Simulation summary

Within r²SCAN-L, Co5Pd3 (space group Amm2) (remark: another spin order may be lower) is found to have a magnetic moment of 10.25 μB per formula unit.
monoclinic Zr$_{12}$Au$_{4}$C$_{9}$Bi$_{6}$ (space group C2/m, no. 12) was studied in r2SCAN, where its magnetic moment equals 0.00 μB per formula unit.
Within r2SCAN, hexagonal Hf$_{11}$Sn$_{2}$N$_{10}$ (space group P6$_{3}$/mmc, no. 194) is found to have a magnetic moment of 0.00 μB per formula unit.
Within r2SCAN, Mg2Nb3W5 (space group P4/nmm) is found to have a magnetic moment of 0.00 μB per formula unit.
cubic TlInS$_{2}$ (thallium indium disulfide) (space group Fd$\bar{3}$m, no. 227) was studied in r²SCAN+rVV10, where its magnetic moment equals 0.00 μB per formula unit.
Gd3N2Se (space group P-3m1) was studied in r2SCAN (remark: the magnetic order is undecided), where its magnetic moment equals 0.00 μB per formula unit.
Within r2SCAN, tetragonal Sc$_{3}$CoNiPt (space group I4/mmm, no. 139) (remark: another spin order may be lower) is found to have a magnetic moment of 0.89 μB per formula unit.
Within r²SCAN+rVV10, Ac2MnO5 (space group Pnma) is found to have a magnetic moment of 0.00 μB per formula unit.